At the GGA-PBEsol level, BaCrNiAs2 [I-4m2, #119] shows a total spin moment of 1.92 μB per formula unit.
At the r²SCAN level, Ti4Nb3 [I4/mmm, #139] shows a total spin moment of 0.00 μB per formula unit.
According to r²SCAN, ErMgAu [P-62m, #189] (remark: 4f moments left out) has a total spin moment of 0.00 μB per formula unit.
According to r²SCAN+U, Fe5O8 [Cc, #9] has a total spin moment of 0.00 μB per formula unit.
At the r²SCAN level, L10-ordered IrMn shows a total spin moment of 0.00 μB per formula unit.
At the r²SCAN+U level, CoGaAlO4 [P4_1, #76] shows a total spin moment of 0.00 μB per formula unit.
At the HSE06 level, CuSi2P3 [Imm2, #44] shows a total spin moment of 0.00 μB per formula unit.
According to r²SCAN, wurtzite GaN has a total spin moment of 0.00 μB per formula unit.
According to r²SCAN, W3NiB3 [Cmcm, #63] has a total spin moment of 0.00 μB per formula unit.
According to r²SCAN, BiCoO3 [Pcca] has a total spin moment of 0.00 μB per formula unit.
At the r²SCAN level, Nb3Fe8Al [P3m1, #156] (remark: the magnetic order is undecided) shows a total spin moment of 16.16 μB per formula unit.
According to GGA-PBEsol, YOs2Ge2 [I4/mmm, #139] has a total spin moment of 0.00 μB per formula unit.
According to r²SCAN, Y2Co15Ni2 [C2/m] has a total spin moment of 26.34 μB per formula unit.
At the PBE+U level, CaMnInF7 [C2/c] (remark: another spin order may be lower) shows a total spin moment of 5.0 μB per formula unit.
At the r²SCAN+rVV10 level, GeRuSe [Pbca, #61] shows a total spin moment of 0.00 μB per formula unit.
At the GGA-PBEsol level, RbCrSe2 [R-3m, #166] shows a total spin moment of 3.0 μB per formula unit.
According to r²SCAN+U, MgMn2O4 [Cc, #9] has a total spin moment of 0.00 μB per formula unit.
According to r²SCAN+rVV10, LiGaI2 [I41/amd] has a total spin moment of 0.00 μB per formula unit.
At the optB86b-vdW level, Na3AgBr4 [Pm-3m, #221] shows a total spin moment of 0.00 μB per formula unit.
According to optB86b-vdW, LiO2 [C2/m, #12] has a total spin moment of 0.00 μB per formula unit.
According to r²SCAN+rVV10, InSn3Sb [Imma, #74] has a total spin moment of 0.00 μB per formula unit.
According to r²SCAN+rVV10, BaI2 [Fm-3m, #225] has a total spin moment of 0.00 μB per formula unit.
At the r²SCAN level, Ca2Pt8Si [P-6m2, #187] shows a total spin moment of 0.00 μB per formula unit.
At the r²SCAN+U level, Bi6Mg16O25 [C2/m, #12] shows a total spin moment of 0.00 μB per formula unit.